Simulation summary

When ZrIrGe in #62 is calculated with r2SCAN, the magnetic moment is 0.00 μB per formula unit.
When Lu$_{8}$O$_{11}$ in #9 is calculated with r2SCAN, the magnetic moment is 0.00 μB per formula unit.
When Ni$_{3}$HfO$_{5}$ in #8 is calculated with r2SCAN+U, the net magnetic moment is 0.00 μB per formula unit.
We ran PBEsol on Sc$_{3}$As$_{2}$S in #71 and found that its total spin moment is 0.00 μB per formula unit.
When Fe$_{4}$NiGa$_{5}$ in #123 is calculated with PBEsol (remark: another spin order may be lower), the net moment per formula unit is 2.27 μB.
We ran PBE+U on Cr$_{3}$Ag$_{2}$Se$_{6}$O$_{18}$ in #2 (remark: another spin order may be lower) and found that its M$_{tot}$ per f.u. is 8.4 Bohr magnetons.
We ran r2SCAN on FeV$_{2}$O$_{6}$ in #136 (remark: the magnetic order is undecided) and found that its net moment is 0.00 μB/formula unit.
When Fe$_{6}$CoGe in #123 is calculated with r2SCAN, the magnetic moment per formula unit is 17.75 μB.
When Rb$_{2}$Sb$_{2}$Co$_{2}$O$_{7}$ in #12 is calculated with PBE+U, the net moment is 0.00 μB/formula unit.
We ran PBEsol on B2 CoFe in Pm-3m and found that its total magnetization is 4.45 μB per formula unit.
We ran r2SCAN on YbZn26OS26 in P1 and found that its total spin moment per formula unit is 0.00 μB.
When RhPS in P213 is calculated with r2SCAN, the M$_{tot}$ per f.u. is 0.00 Bohr magnetons.